First-principles data

Crystal  Symmetry  Case  Theory  Volume per atom [A^3/atom]
Ruddlesden-Popper Zr3Ba4S10  I4/mmm  uniaxial strain ε = -1.5% along [110]  r2SCAN  26